At the r²SCAN shifted to the HSE06 gap level, HfNp3Na3S8 in No. 166 shows a η_max of an ideal 0.5 μm thick solar cell (direct transitions only) of 28.3 %.